Simulation summary

CaZrAs2 (R-3m) by PBEsol → Allen–Dynes logarithmic average frequency 18.9 meV, twice the first moment of the Eliashberg function α²F(ω) 82 meV²